BaSrZn2Ge2 in P-3m1 by DFT (r2SCAN) → resistivity times mean free path along worst axis 183 ×10⁻¹⁶ Ω m²
RuMnCaSrO6 in P2_1, #4 by r2SCAN+U → magnetisation 0.10 T, spin polarisation at Fermi level 100 %
Sc4YO in Cmcm, #63, (150) face by DFT (r2SCAN) → surface energy 1.2 J/m2
KScCu2P2 in P-3m1 by DFT (r2SCAN) → states at the Fermi level per eV per atom of its element (Sc 3d) 0.61, states at the Fermi level per eV per atom of its element (Cu 3d) 0.045, states at the Fermi level per eV per atom of its element (P 3p) 0.11